First-principles data

r2SCAN gives rhombohedral Ca3Si9B36C [R3m] a static permittivity of 10.7.